{"formula": "ZnIrNi2B", "sg": "P4/mmm", "xc": "DFT (r2SCAN)", "bare plasma frequency ω_pl [eV]": 1.58, "root-mean-square Fermi velocity [×10⁵ m/s]": 3.04, "ρ_0 × λ [×10⁻¹⁶ Ω m²]": 65.9, "lowest Drude plasma frequency [eV]": 1.49, "maximum plasma energy ħω_p [eV]": 1.62, "best-axis ρλ [×10⁻¹⁶ Ω m²]": 65.1}
{"formula": "Ru2MnHf", "sg": "Fm-3m", "xc": "DFT (r2SCAN)", "bare plasma frequency ω_pl [eV]": 3.44, "root-mean-square Fermi velocity [×10⁵ m/s]": 3.37, "ρ_0 × λ [×10⁻¹⁶ Ω m²]": 15.0}
{"formula": "Rh9CrSc2", "sg": "P4/mmm", "xc": "DFT (r2SCAN)", "bare plasma frequency ω_pl [eV]": 4.15, "root-mean-square Fermi velocity [×10⁵ m/s]": 3.31, "ρ_0 × λ [×10⁻¹⁶ Ω m²]": 10.8, "lowest Drude plasma frequency [eV]": 3.31, "maximum plasma energy ħω_p [eV]": 4.51, "best-axis ρλ [×10⁻¹⁶ Ω m²]": 9.12}
{"formula": "FeLa3Ca", "sg": "Pm-3m", "xc": "DFT (r2SCAN)", "bare plasma frequency ω_pl [eV]": 2.23, "root-mean-square Fermi velocity [×10⁵ m/s]": 2.60, "ρ_0 × λ [×10⁻¹⁶ Ω m²]": 29.3}
{"formula": "AgIrY3", "sg": "Fmmm", "xc": "DFT (r2SCAN)", "bare plasma frequency ω_pl [eV]": 2.50, "root-mean-square Fermi velocity [×10⁵ m/s]": 3.05, "ρ_0 × λ [×10⁻¹⁶ Ω m²]": 26.2, "lowest Drude plasma frequency [eV]": 2.27, "maximum plasma energy ħω_p [eV]": 2.66, "best-axis ρλ [×10⁻¹⁶ Ω m²]": 23.8}
{"formula": "Zn7Ni", "sg": "Fm-3m", "xc": "DFT (r2SCAN)", "bare plasma frequency ω_pl [eV]": 7.75, "root-mean-square Fermi velocity [×10⁵ m/s]": 11.6, "ρ_0 × λ [×10⁻¹⁶ Ω m²]": 9.81}
{"formula": "Cu4AgF8", "sg": "C2/m", "xc": "r2SCAN+U", "bare plasma frequency ω_pl [eV]": 0.49, "root-mean-square Fermi velocity [×10⁵ m/s]": 0.34, "ρ_0 × λ [×10⁻¹⁶ Ω m²]": 80.3, "lowest Drude plasma frequency [eV]": 0.19, "maximum plasma energy ħω_p [eV]": 0.70, "best-axis ρλ [×10⁻¹⁶ Ω m²]": 46.5}
{"formula": "ZnAuHf4N2", "sg": "P-6m2", "xc": "DFT (r2SCAN)", "bare plasma frequency ω_pl [eV]": 3.81, "root-mean-square Fermi velocity [×10⁵ m/s]": 4.35, "ρ_0 × λ [×10⁻¹⁶ Ω m²]": 17.1, "lowest Drude plasma frequency [eV]": 1.43, "maximum plasma energy ħω_p [eV]": 4.55, "best-axis ρλ [×10⁻¹⁶ Ω m²]": 12.4}
{"formula": "ZnAg", "sg": "Cm", "xc": "DFT (r2SCAN)", "bare plasma frequency ω_pl [eV]": 7.55, "root-mean-square Fermi velocity [×10⁵ m/s]": 12.4, "ρ_0 × λ [×10⁻¹⁶ Ω m²]": 11.0, "lowest Drude plasma frequency [eV]": 6.80, "maximum plasma energy ħω_p [eV]": 8.33, "best-axis ρλ [×10⁻¹⁶ Ω m²]": 9.09}
{"formula": "Hf3TiC2As2", "sg": "P3m1", "xc": "DFT (r2SCAN)", "bare plasma frequency ω_pl [eV]": 4.23, "root-mean-square Fermi velocity [×10⁵ m/s]": 4.37, "ρ_0 × λ [×10⁻¹⁶ Ω m²]": 12.7, "lowest Drude plasma frequency [eV]": 2.25, "maximum plasma energy ħω_p [eV]": 4.93, "best-axis ρλ [×10⁻¹⁶ Ω m²]": 9.48}
{"formula": "Nb5Ga2Sn", "sg": "Fmmm", "xc": "DFT (r2SCAN)", "bare plasma frequency ω_pl [eV]": 2.92, "root-mean-square Fermi velocity [×10⁵ m/s]": 2.91, "ρ_0 × λ [×10⁻¹⁶ Ω m²]": 18.6, "lowest Drude plasma frequency [eV]": 2.31, "maximum plasma energy ħω_p [eV]": 3.77, "best-axis ρλ [×10⁻¹⁶ Ω m²]": 13.2}
{"formula": "SnGa2Ca8", "sg": "C2/m", "xc": "DFT (r2SCAN)", "bare plasma frequency ω_pl [eV]": 1.92, "root-mean-square Fermi velocity [×10⁵ m/s]": 3.34, "ρ_0 × λ [×10⁻¹⁶ Ω m²]": 47.5, "lowest Drude plasma frequency [eV]": 1.70, "maximum plasma energy ħω_p [eV]": 2.10, "best-axis ρλ [×10⁻¹⁶ Ω m²]": 40.1}
{"formula": "InMn4Hf5", "sg": "P4/mmm", "xc": "DFT (r2SCAN)", "bare plasma frequency ω_pl [eV]": 3.18, "root-mean-square Fermi velocity [×10⁵ m/s]": 3.27, "ρ_0 × λ [×10⁻¹⁶ Ω m²]": 17.2, "lowest Drude plasma frequency [eV]": 0.73, "maximum plasma energy ħω_p [eV]": 3.86, "best-axis ρλ [×10⁻¹⁶ Ω m²]": 11.8}
{"formula": "Sc2PtP", "sg": "Amm2", "xc": "DFT (r2SCAN)", "bare plasma frequency ω_pl [eV]": 3.45, "root-mean-square Fermi velocity [×10⁵ m/s]": 4.84, "ρ_0 × λ [×10⁻¹⁶ Ω m²]": 21.1, "lowest Drude plasma frequency [eV]": 2.55, "maximum plasma energy ħω_p [eV]": 4.68, "best-axis ρλ [×10⁻¹⁶ Ω m²]": 13.0}
{"formula": "Cu3PdSr3", "sg": "C2/m", "xc": "DFT (r2SCAN)", "bare plasma frequency ω_pl [eV]": 3.08, "root-mean-square Fermi velocity [×10⁵ m/s]": 4.77, "ρ_0 × λ [×10⁻¹⁶ Ω m²]": 26.3, "lowest Drude plasma frequency [eV]": 2.64, "maximum plasma energy ħω_p [eV]": 3.52, "best-axis ρλ [×10⁻¹⁶ Ω m²]": 20.4}
{"formula": "Zn3Sc2Ge", "sg": "Fmmm", "xc": "DFT (r2SCAN)", "bare plasma frequency ω_pl [eV]": 3.43, "root-mean-square Fermi velocity [×10⁵ m/s]": 4.12, "ρ_0 × λ [×10⁻¹⁶ Ω m²]": 18.7, "lowest Drude plasma frequency [eV]": 3.22, "maximum plasma energy ħω_p [eV]": 3.76, "best-axis ρλ [×10⁻¹⁶ Ω m²]": 16.1}
{"formula": "La2Ru2In", "sg": "C2/c", "xc": "DFT (r2SCAN)", "bare plasma frequency ω_pl [eV]": 2.23, "root-mean-square Fermi velocity [×10⁵ m/s]": 3.30, "ρ_0 × λ [×10⁻¹⁶ Ω m²]": 35.0, "lowest Drude plasma frequency [eV]": 1.59, "maximum plasma energy ħω_p [eV]": 2.81, "best-axis ρλ [×10⁻¹⁶ Ω m²]": 22.8}
{"formula": "La6Ge2BiTe3", "sg": "C2/m", "xc": "r2SCAN+rVV10", "bare plasma frequency ω_pl [eV]": 2.55, "root-mean-square Fermi velocity [×10⁵ m/s]": 5.97, "ρ_0 × λ [×10⁻¹⁶ Ω m²]": 46.6, "lowest Drude plasma frequency [eV]": 2.20, "maximum plasma energy ħω_p [eV]": 2.82, "best-axis ρλ [×10⁻¹⁶ Ω m²]": 39.4}
{"formula": "Ir6ScY5", "sg": "Cmmm", "xc": "DFT (r2SCAN)", "bare plasma frequency ω_pl [eV]": 5.12, "root-mean-square Fermi velocity [×10⁵ m/s]": 8.39, "ρ_0 × λ [×10⁻¹⁶ Ω m²]": 16.4, "lowest Drude plasma frequency [eV]": 4.52, "maximum plasma energy ħω_p [eV]": 6.08, "best-axis ρλ [×10⁻¹⁶ Ω m²]": 10.9}
{"formula": "Al4ZnNi", "sg": "I41/amd", "xc": "DFT (r2SCAN)", "bare plasma frequency ω_pl [eV]": 6.76, "root-mean-square Fermi velocity [×10⁵ m/s]": 9.59, "ρ_0 × λ [×10⁻¹⁶ Ω m²]": 11.0, "lowest Drude plasma frequency [eV]": 6.62, "maximum plasma energy ħω_p [eV]": 7.03, "best-axis ρλ [×10⁻¹⁶ Ω m²]": 10.6}
{"formula": "ScCu2Te3", "sg": "C2/m", "xc": "r2SCAN+rVV10", "bare plasma frequency ω_pl [eV]": 2.50, "root-mean-square Fermi velocity [×10⁵ m/s]": 3.95, "ρ_0 × λ [×10⁻¹⁶ Ω m²]": 32.1, "lowest Drude plasma frequency [eV]": 1.74, "maximum plasma energy ħω_p [eV]": 3.43, "best-axis ρλ [×10⁻¹⁶ Ω m²]": 16.7}
{"formula": "D019 GaMn3", "xc": "DFT (r2SCAN)", "bare plasma frequency ω_pl [eV]": 2.72, "root-mean-square Fermi velocity [×10⁵ m/s]": 2.67, "ρ_0 × λ [×10⁻¹⁶ Ω m²]": 19.2, "lowest Drude plasma frequency [eV]": 2.59, "maximum plasma energy ħω_p [eV]": 2.78, "best-axis ρλ [×10⁻¹⁶ Ω m²]": 18.9}
{"formula": "In2BaGe", "sg": "Cmcm", "xc": "DFT (r2SCAN)", "bare plasma frequency ω_pl [eV]": 3.04, "root-mean-square Fermi velocity [×10⁵ m/s]": 5.60, "ρ_0 × λ [×10⁻¹⁶ Ω m²]": 33.9, "lowest Drude plasma frequency [eV]": 1.50, "maximum plasma energy ħω_p [eV]": 3.78, "best-axis ρλ [×10⁻¹⁶ Ω m²]": 24.5}
{"formula": "TaGa5La3O14", "sg": "P321", "xc": "DFT (r2SCAN)", "bare plasma frequency ω_pl [eV]": 1.24, "root-mean-square Fermi velocity [×10⁵ m/s]": 2.34, "ρ_0 × λ [×10⁻¹⁶ Ω m²]": 101, "lowest Drude plasma frequency [eV]": 0.22, "maximum plasma energy ħω_p [eV]": 2.13, "best-axis ρλ [×10⁻¹⁶ Ω m²]": 35.3}
{"formula": "In4MnLa", "sg": "Pmma", "xc": "DFT (r2SCAN)", "bare plasma frequency ω_pl [eV]": 2.45, "root-mean-square Fermi velocity [×10⁵ m/s]": 4.06, "ρ_0 × λ [×10⁻¹⁶ Ω m²]": 36.7, "lowest Drude plasma frequency [eV]": 1.94, "maximum plasma energy ħω_p [eV]": 2.74, "best-axis ρλ [×10⁻¹⁶ Ω m²]": 29.1}
{"formula": "AgMgCe", "sg": "P-62m", "xc": "DFT (r2SCAN)", "bare plasma frequency ω_pl [eV]": 2.97, "root-mean-square Fermi velocity [×10⁵ m/s]": 3.19, "ρ_0 × λ [×10⁻¹⁶ Ω m²]": 19.5, "lowest Drude plasma frequency [eV]": 2.38, "maximum plasma energy ħω_p [eV]": 3.89, "best-axis ρλ [×10⁻¹⁶ Ω m²]": 11.3}
{"formula": "RhCuSr2O6", "sg": "I4/m", "xc": "DFT (r2SCAN)", "bare plasma frequency ω_pl [eV]": 2.01, "root-mean-square Fermi velocity [×10⁵ m/s]": 3.02, "ρ_0 × λ [×10⁻¹⁶ Ω m²]": 42.7, "lowest Drude plasma frequency [eV]": 1.72, "maximum plasma energy ħω_p [eV]": 2.49, "best-axis ρλ [×10⁻¹⁶ Ω m²]": 33.0}
{"formula": "In4AuY5", "sg": "P4/mmm", "xc": "DFT (r2SCAN)", "bare plasma frequency ω_pl [eV]": 3.57, "root-mean-square Fermi velocity [×10⁵ m/s]": 4.67, "ρ_0 × λ [×10⁻¹⁶ Ω m²]": 20.5, "lowest Drude plasma frequency [eV]": 3.43, "maximum plasma energy ħω_p [eV]": 3.63, "best-axis ρλ [×10⁻¹⁶ Ω m²]": 20.0}
{"formula": "CaCu2Au4", "sg": "I4/mmm", "xc": "DFT (r2SCAN)", "bare plasma frequency ω_pl [eV]": 5.77, "root-mean-square Fermi velocity [×10⁵ m/s]": 7.97, "ρ_0 × λ [×10⁻¹⁶ Ω m²]": 12.7, "lowest Drude plasma frequency [eV]": 5.40, "maximum plasma energy ħω_p [eV]": 5.95, "best-axis ρλ [×10⁻¹⁶ Ω m²]": 12.2}
{"formula": "MgY2LaN", "sg": "P4/mmm", "xc": "DFT (r2SCAN)", "bare plasma frequency ω_pl [eV]": 2.99, "root-mean-square Fermi velocity [×10⁵ m/s]": 3.38, "ρ_0 × λ [×10⁻¹⁶ Ω m²]": 19.5, "lowest Drude plasma frequency [eV]": 2.83, "maximum plasma energy ħω_p [eV]": 3.29, "best-axis ρλ [×10⁻¹⁶ Ω m²]": 15.6}
{"formula": "Ti4LaBa3O12", "sg": "P4/mmm", "xc": "r2SCAN+U", "bare plasma frequency ω_pl [eV]": 2.19, "root-mean-square Fermi velocity [×10⁵ m/s]": 4.02, "ρ_0 × λ [×10⁻¹⁶ Ω m²]": 41.3, "lowest Drude plasma frequency [eV]": 2.17, "maximum plasma energy ħω_p [eV]": 2.21, "best-axis ρλ [×10⁻¹⁶ Ω m²]": 40.9}
{"formula": "Fe7Co", "sg": "P2/m", "xc": "DFT (r2SCAN)", "bare plasma frequency ω_pl [eV]": 6.22, "root-mean-square Fermi velocity [×10⁵ m/s]": 5.24, "ρ_0 × λ [×10⁻¹⁶ Ω m²]": 8.84, "lowest Drude plasma frequency [eV]": 6.16, "maximum plasma energy ħω_p [eV]": 6.32, "best-axis ρλ [×10⁻¹⁶ Ω m²]": 8.33}